Sc3SbTe3 [I4132], interstitial nitrogen atom
functional: r2SCAN+rVV10
binding energy (BE) of one additional N atom: -0.12 eV
excess volume of the cell with one added N atom over the pristine cell: 18.8 Å3
net spin moment change of the simulation cell after inserting one nitrogen atom: 0.00 μB